{"compound": "monoclinic tritin tetroxide", "space_group": "#14", "system": "F at the O position (F_O), site 4e at 0.23 0.68 0.5", "method": "r2SCAN+rVV10 with HSE06 band edges", "ZPL position for hole capture by a center of charge -1 [eV]": 1.85, "d_FC (hole capture, initial charge state -1) [eV]": 1.17, "PL peak position for radiative hole capture by the -1 charge state [eV]": 0.68, "emission bandwidth at 300 K for hole capture by a center of charge -1 [eV]": 0.61}
{"compound": "orthorhombic Hg2ZnS3", "space_group": "#36", "system": "S interstitial (S_i)", "method": "r2SCAN with HSE06 band edges", "zero-phonon line energy E_ZPL for capture of an electron by the defect with charge +1 [eV]": 0.75, "Franck–Condon shift for electron capture at charge +1 [eV]": 0.40, "mean phonon energy E_ph for capture of an electron by the +1 charge state [meV]": 34, "classical electron capture barrier for charge state +1 [eV]": 0.08}
{"compound": "tetragonal GeSiS4", "space_group": "#82", "system": "S vacancy (V_S)", "method": "r2SCAN with HSE06 band edges", "zero-phonon line energy E_ZPL for capture of an electron by the defect with charge +2 [eV]": 2.09, "Franck–Condon shift for electron capture at charge +2 [eV]": 0.64, "mean phonon energy E_ph for capture of an electron by the +2 charge state [meV]": 30, "HR factor S, lower limit (e⁻ capture, charge state +2)": 21.6, "classical electron capture barrier for charge state +2 [eV]": 0.82, "luminescence band maximum for radiative capture of an electron by the defect with charge +2 [eV]": 1.45}
{"compound": "tetragonal Ba2TeSe2", "space_group": "#139", "system": "I at the Se position (I_Se)", "method": "r2SCAN+rVV10 with HSE06 band edges", "ZPL position for hole capture by a center of charge 0 [eV]": 1.07, "d_FC (hole capture, initial charge state 0) [eV]": 0.84, "mean energy of the phonons coupled to hole capture by a centre of charge 0 [meV]": 16, "lower bound on the HR factor for hole capture at charge 0": 52.9, "classical energy barrier for hole capture by multiphonon emission at charge 0 [eV]": 0.02}
{"compound": "hexagonal ScAlCO", "space_group": "#186", "system": "Al vacancy (V_Al)", "method": "r2SCAN with HSE06 band edges", "remark": "further charges may be stable", "ZPL position for hole capture by a center of charge +2 [eV]": 1.11, "d_FC (hole capture, initial charge state +2) [eV]": 0.57, "PL peak position for radiative hole capture by the +2 charge state [eV]": 0.54, "emission bandwidth at 300 K for hole capture by a center of charge +2 [eV]": 0.51}
{"compound": "tetragonal strontium molybdate", "system": "Mo interstitial (Mo_i)", "method": "r2SCAN with HSE06 band edges", "remark": "further charges may be stable", "ZPL position for hole capture by a center of charge +1 [eV]": 3.02, "d_FC (hole capture, initial charge state +1) [eV]": 0.86, "mean energy of the phonons coupled to hole capture by a centre of charge +1 [meV]": 57, "lower bound on the HR factor for hole capture at charge +1": 15.1, "classical energy barrier for hole capture by multiphonon emission at charge +1 [eV]": 1.34, "PL peak position for radiative hole capture by the +1 charge state [eV]": 2.15}
{"compound": "rhombohedral GaAl7O12", "space_group": "#148", "system": "Al vacancy (V_Al), site 18f at 0.0 0.5 0.15", "method": "r2SCAN with HSE06 band edges", "zero-phonon line energy E_ZPL for capture of an electron by the defect with charge -2 [eV]": 4.06, "Franck–Condon shift for electron capture at charge -2 [eV]": 1.46, "mean phonon energy E_ph for capture of an electron by the -2 charge state [meV]": 81, "HR factor S, lower limit (e⁻ capture, charge state -2)": 18.1, "classical electron capture barrier for charge state -2 [eV]": 1.16, "luminescence band maximum for radiative capture of an electron by the defect with charge -2 [eV]": 2.60}
{"compound": "monoclinic Cd2Si2AsP3", "space_group": "#5", "system": "Nb at the Si position (Nb_Si)", "method": "r2SCAN with HSE06 band edges", "zero-phonon line energy E_ZPL for capture of an electron by the defect with charge +1 [eV]": 1.14, "Franck–Condon shift for electron capture at charge +1 [eV]": 0.10, "luminescence band maximum for radiative capture of an electron by the defect with charge +1 [eV]": 1.05, "spectral width of the emission at T = 300 K (e⁻ capture, initial q = +1) [eV]": 0.17}
{"compound": "tetragonal MgGa2SiN4", "space_group": "#121", "system": "Mg vacancy (V_Mg)", "method": "r2SCAN with HSE06 band edges", "remark": "further charges may be stable", "zero-phonon line energy E_ZPL for capture of an electron by the defect with charge -1 [eV]": 2.12, "Franck–Condon shift for electron capture at charge -1 [eV]": 0.69, "mean phonon energy E_ph for capture of an electron by the -1 charge state [meV]": 73, "HR factor S, lower limit (e⁻ capture, charge state -1)": 9.5, "classical electron capture barrier for charge state -1 [eV]": 0.73, "luminescence band maximum for radiative capture of an electron by the defect with charge -1 [eV]": 1.42}
{"compound": "sulvanite-type copper tantalum telluride", "system": "Ta on the Cu site (Ta_Cu)", "method": "r2SCAN+rVV10 with HSE06 band edges", "zero-phonon line energy E_ZPL for capture of an electron by the defect with charge +1 [eV]": 0.93, "Franck–Condon shift for electron capture at charge +1 [eV]": 0.02, "luminescence band maximum for radiative capture of an electron by the defect with charge +1 [eV]": 0.90, "spectral width of the emission at T = 300 K (e⁻ capture, initial q = +1) [eV]": 0.08}
{"compound": "orthorhombic MgZn2O3", "space_group": "#44", "system": "O interstitial (O_i)", "method": "r2SCAN with HSE06 band edges", "remark": "further charges may be stable", "ZPL position for hole capture by a center of charge -1 [eV]": 2.73, "d_FC (hole capture, initial charge state -1) [eV]": 1.38, "PL peak position for radiative hole capture by the -1 charge state [eV]": 1.35, "emission bandwidth at 300 K for hole capture by a center of charge -1 [eV]": 0.64}
{"compound": "tetragonal BeSiP2", "space_group": "#122", "system": "As at the Si position (As_Si)", "method": "r2SCAN with HSE06 band edges", "ZPL position for hole capture by a center of charge 0 [eV]": 1.50, "d_FC (hole capture, initial charge state 0) [eV]": 0.15, "mean energy of the phonons coupled to hole capture by a centre of charge 0 [meV]": 45, "lower bound on the HR factor for hole capture at charge 0": 3.3, "classical energy barrier for hole capture by multiphonon emission at charge 0 [eV]": 3.09, "PL peak position for radiative hole capture by the 0 charge state [eV]": 1.35}